Computed values

DFT-r2SCAN gives NbPt3Al2 [P4/mmm] a ρλ along the worst axis of 13.3 ×10⁻¹⁶ Ω m². DFT-r2SCAN gives Ti5In2Al [I4/mmm] a ρλ along the worst axis of 46.5 ×10⁻¹⁶ Ω m².